Calculated properties

r²SCAN predicts that the (110) surface of In2Se2S (I41md) (remark: on (110), C next to In, H to In and S) has an Ea(CH₄* dissociation, r2SCAN) of 1.60 eV, a r2SCAN CH₄(g) dissociative chemisorption barrier of 1.488 eV and a TS energy for CH₄ bond scission calculated with the r2SCAN meta-GGA of 1.49 eV. r²SCAN + SOC predicts that mobile electrons in Ba₂AlH₇ (C2/c, monoclinic) has a maximum S²σ/τ at 300 K of 9.7 ×10¹⁰ W/(m K² s), a maximum S²σ/τ at 600 K of 18 ×10¹⁰ W/(m K² s) and a maximum S²σ/τ at 900 K of 22 ×10¹⁰ W/(m K² s). r²SCAN predicts that Hf₃Ni₂Si₄ (C2/m, monoclinic) has a mean Hf Bader volume of 13.6 Å³, a mean Ni Bader volume of 14.0 Å³ and a mean Si Bader volume of 16.3 Å³. r²SCAN+rVV10 predicts that SnPb3F4Br4 (Cm) (+1.6% uniaxial strain along [010], other dimensions held) has a tension-positive uniaxial stress of 1.022 GPa. r²SCAN + SOC predicts that electrons in MgBe2As2 (P-3m1) (remark: The undoped crystal's own electrons and holes change the coefficient by 10 μV/K or more up to 10¹⁸ per cm³ at 900 K, and the second set's often at heavier doping and lower temperature too. Those values hang on the gap, and on giving electrons and holes the same relaxation time. r2SCAN usually makes a gap too narrow. HSE06 gives these bands a gap of 0.84 eV) has a thermopower at 300 K for a doping level of 1e+18 cm⁻³ of -405 μV K⁻¹, a thermopower at 300 K for a doping level of 1e+19 cm⁻³ of -214 μV K⁻¹ and a thermopower at 300 K for a doping level of 1e+20 cm⁻³ of -69 μV K⁻¹. HSE predicts that Ba3P2O8 (R-3m) (+2.25% shear strain between [1-100] and [11-20]) has a calculated direct band gap of 7.057 eV. r²SCAN gives Ba₂AgGe₃ (Fmmm, orthorhombic) a Ba 5d PDOS at EF (states/eV/Ba atom) of 0.22, an Ag 4d PDOS at EF (states/eV/Ag atom) of 0.014, a Ge 4s PDOS at EF (states/eV/Ge atom) of 0.011 and a Ge 4p PDOS at EF (states/eV/Ge atom) of 0.14. r²SCAN+rVV10 predicts that C₁₄H₁₃AgClN₅O₄ (P2₁/m, monoclinic) has a conduction-band density-of-states effective mass of 4.6 m_0, a CB effective density of states at 300 K of 2.5e+20 cm^-3, an energy difference between the first and second conduction bands of 0.00 eV, a hole effective mass mh* of 3.1 m_0, a hole density-of-states effective mass of 7.2 m_0 and a Nv at 300 K of 4.8e+20 cm^-3. r²SCAN gives CaTi2Te5 (P-1) a ΔEf of -0.99 eV atom⁻¹. r²SCAN predicts that Rb₁₁Ag₃O₅ (R3m, rhombohedral) (wavelength: 633, thickness: 10) has a difference in reflectivity between polarization directions at a wavelength of 633 nm of 10 points. r²SCAN predicts that Cs₂Li₁₄Pb₃O₁₄ (Immm, orthorhombic) has an electron effective mass along [100] of 0.46 m_0, a conduction-band effective mass along b of 0.72 m_0 and an effective mass of electrons along the crystallographic c axis of 0.79 m_0. r²SCAN+rVV10 predicts that GaGeAsSe (P3m1, trigonal) has an E_hull of 29 meV/atom, a cohesion energy of 3.57 eV atom⁻¹ and a mass per unit volume of 5.03 g cm⁻³. r²SCAN+rVV10 gives P63/mmc Mg(0001) on R-3 La4Ti3O12(0001) a minimum interfacial distance of 2.04 Å and an interface dipole Δ of 1.93 eV. r²SCAN predicts that Cu2ZnSiSe2S2 (C2) has a ΔEf of -0.58 eV atom⁻¹. r²SCAN predicts that Pt₂NiAl (I4/mmm, tetragonal) has an Im ε_inter at ħω = 0.5 eV of 39, an Im ε_inter at ħω = 0.75 eV of 27, an Im ε_inter at ħω = 1 eV of 24, an Im ε_inter at ħω = 1.25 eV of 26, an Im ε_inter at ħω = 1.5 eV of 25 and an Im ε_inter at ħω = 2 eV of 24. DD-r²SCANH gives Al₅As₄Sb (I4̄, tetragonal) a calculated direct band gap of 2.532 eV. r²SCAN predicts that BaIn₂O₄ (Pnma, orthorhombic) (at 300 kelvin) has a κ_lat of 6.2 W m⁻¹ K⁻¹, a lattice thermal conductivity without isotope scattering of 6.2 W m⁻¹ K⁻¹, a lattice thermal conductivity κL for 100 nm grains of 4.2 W m⁻¹ K⁻¹, a phonon thermal diffusivity of 2.5 mm²/s, a constant-volume volumetric heat capacity ρc_v of 2.45 MJ/(m³ K) and a heat-capacity-weighted anharmonic phonon linewidth as a percentage of frequency of 2.2. r²SCAN with HSE06 band edges predicts that the point defect S_O in B-type yttrium oxide (at (0, 0, 0), Wyckoff 2a) (remark: further charges may be stable) has an ε(4+/0) − Ev of 0.95 eV, an Ec − ε(4+/0) of 4.66 eV, an ε(0/−) − Ev of 5.35 eV, an Ec − ε(0/−) of 0.26 eV and an ε(−/2−) − Ev of 5.44 eV. r²SCAN + SOC predicts that electrons in CuBSe2 (C2/m) (remark: The undoped crystal's own electrons and holes change the coefficient by 10 μV/K or more up to 10²¹ per cm³ at 300 K, up to 10²¹ at 600 K and up to 10²¹ at 900 K, and the second set's often at heavier doping and lower temperature too. Those values, of which some even have their sign reversed, hang on the overlap, and on giving electrons and holes the same relaxation time. r2SCAN can close a real gap) has a thermopower at 600 K for a doping level of 1e+18 cm⁻³ of 15 μV K⁻¹, a thermopower at 600 K for a doping level of 1e+19 cm⁻³ of 15 μV K⁻¹, a thermopower at 600 K for a doping level of 1e+20 cm⁻³ of 13 μV K⁻¹ and a thermopower at 600 K for a doping level of 1e+21 cm⁻³ of -13 μV K⁻¹. r²SCAN+U predicts that MnFe₂Sb₂(PO₄)₆ (R3̄, rhombohedral) has a mean Mn Bader volume of 12.2 Å³, a mean Fe Bader volume of 7.5 Å³, a mean Sb Bader volume of 8.4 Å³, a mean P Bader volume of 2.8 Å³ and a mean O Bader volume of 15.4 Å³. HISS predicts that Sn substituting for Bi in a sheet of NiBi2F8 (1 in 6) (remark: not the ground state; doubtful) has an IP of 7.45 eV. r²SCAN+rVV10 gives α-germanium monosulfide (at 600 kelvin) a median MFP of heat-carrying phonons of 11 nm, a median group speed of heat-conducting phonon modes of 2.0 km/s and a median lifetime of the phonons responsible for heat conduction of 4.9 ps. r²SCAN gives ErPt₂Sn (P6₃/mmc, hexagonal) a per-atom electron population of the occupied Sn(5p) states of 2.8 and an occupied Sn 5p band center relative to the Fermi level of -3.72 eV. GGA-PBEsol gives Nb₆WZn (I4/mmm, tetragonal) a C33 of 267.2 GPa, a C44 of 42.07 GPa, a Voigt-Reuss-Hill Poisson ratio ν_VRH of 0.382, a polycrystalline P-wave velocity of 5.060 km/s, a transverse acoustic velocity vT in polycrystalline form of 2.211 km/s and a θD from the mean sound velocity of 289.6 K. evGW0@r²SCAN gives AgInCl₃Br (P1, triclinic) a calculated direct band gap of 5.148 eV. PET-OMat-S (machine-learned potential) predicts that the neutral point defect V_Si in TaNb₄Cu₄Si₄ (I4/m, tetragonal) (pure-element reservoirs, 26-atom supercell) has a formation energy of 3.13 eV. GGA-PBEsol predicts that GeBi2Se2Te2 (R-3m) has a volume of 27.5 Å³/atom. r²SCAN+rVV10 predicts that silicon zirconium oxynitride glass (Si₀.₇₈Zr₀.₂₂O₁.₁₀₆N₀.₅₉₆) (remark: a learned potential made the glass; this method failed its lab check; its conductivities tend to be low) has a κAF(100 K) of 0.391 W m⁻¹ K⁻¹, a κAF(150 K) of 0.563 W m⁻¹ K⁻¹, a κAF(200 K) of 0.689 W m⁻¹ K⁻¹, a κAF(250 K) of 0.783 W m⁻¹ K⁻¹, a κAF(400 K) of 0.955 W m⁻¹ K⁻¹ and a κAF(500 K) of 1.02 W m⁻¹ K⁻¹. derived from HSE06 and from an estimate of the branch point (r²SCAN) gives Ca₅As₄P₄ (C2/m, monoclinic) a shifted BPE referenced to the top of the valence band of 0.84 eV. r²SCAN predicts that La2BiCuS5 (Pnma) has an elastic stiffness C44 of 45.4 GPa, an elastic stiffness C55 of 30.9 GPa and an elastic stiffness C66 of 33.9 GPa. r²SCAN+rVV10 predicts that C₂₀H₁₂FIO₂S (P1̄, triclinic) has an E_hull of 267 meV/atom, a cohesion energy of 5.29 eV atom⁻¹, a mass per unit volume of 1.86 g cm⁻³ and a formation energy E_f calculated with spin–orbit coupling (SOC) of -0.066 eV atom⁻¹. GGA-PBEsol predicts that Cu₂MnZrS₄ (Fmm2, orthorhombic) has an effective mass of electrons of 0.89 m_0.